r2SCAN meta-GGA gives Mo11V in Immm (wavelength: 633, thickness: 10) a chroma C* of 0.00, a share of sunlight that a flat surface absorbs of 34 %, a share of daylight that a film 10 nm thick passes of 14 % and a width of the hyperbolic range of photon energy of 0.00 eV.